When La$_{4}$SrSi$_{3}$O$_{13}$ in #173 is calculated with r²SCAN, the electron Frohlich coupling is 6.08, the hole Frohlich coupling is 6.69 and the mean longitudinal polar phonon is 55 meV.